Simulation summary

- AlNdO₃ (R3̄c), Be substitutional on Al: r2SCAN, against HSE06's band edges (remark: 4f levels left out) dopant acceptor level above the VBM 0.95 eV, energy separation between the deepest defect level and the nearest band edge 0.95 eV